[r2SCAN+rVV10 shifted to the HSE06 gap] KZnAs (P-6m2): refractive index extrapolated to infinite wavelength = 2.80, ion-clamped dielectric constant = 7.85, index of refraction n for 589 nm light = 3.07, long-wavelength Δn = 0.918, 589 nm birefringence = 1.129, energy at which direct absorption first reaches 1 per micrometre = 1.26 eV
[r2SCAN+rVV10 shifted to the HSE06 gap] LiHI3 (P-1): refractive index extrapolated to infinite wavelength = 2.19, ion-clamped dielectric constant = 4.78, index of refraction n for 589 nm light = 2.41, long-wavelength Δn = 0.760, 589 nm birefringence = 1.170, energy at which direct absorption first reaches 1 per micrometre = 2.75 eV